First-principles data

- amorphous SiZrLaOxNy (Si:Zr:La = 66:19:15, O:N = 65:35): r²SCAN+rVV10 (remark: a learned potential made the glass) S_vib(300 K) 1.84 k_B per atom, energy of zero-point motion 92.3 meV atom⁻¹
- amorphous SiAlHfOxNy (Si:Al:Hf = 40:31:29, O:N = 74:26): r²SCAN+rVV10 (remark: a learned potential made the glass) S_vib(300 K) 1.83 k_B per atom, energy of zero-point motion 90.8 meV atom⁻¹
- amorphous Sb0.33S0.67: r²SCAN+rVV10 (remark: a learned potential made the glass) S_vib(300 K) 4.33 k_B per atom, energy of zero-point motion 34.0 meV atom⁻¹
- amorphous Si0.49Al0.26Ba0.25O1.62: r²SCAN+rVV10 (remark: a learned potential made the glass) S_vib(300 K) 2.15 k_B per atom, energy of zero-point motion 88.8 meV atom⁻¹